Computed values

r2SCAN meta-GGA predicts that Ta5B2As (I4/mcm, No. 140) has a net magnetic moment of 0.00 μB per formula unit.
revPBE+D3 predicts that perovskite YTiO3 has a total spin moment of 1.0 μB per formula unit.
r2SCAN meta-GGA predicts that Fe2CrVO6 (R-3) has a magnetic moment per formula unit of 5.0 μB.
r2SCAN meta-GGA gives LiW2BO8 (P21, No. 4) a magnetic moment per formula unit of 0.00 μB.
GGA-PBE gives Co2TaGe2 (Pbcm, No. 57) a net moment of 0.00 μB/formula unit.
r2SCAN+U gives Ba2MnFeO6 (R-3m, No. 166) a total magnetic moment per formula unit of 4.0 μB.
r2SCAN meta-GGA gives Ti3V5Al (Imm2, No. 44) a total magnetic moment of 0.00 μB per formula unit.
r2SCAN+U gives cubic CsVF3 a total magnetic moment of 0.00 μB per formula unit.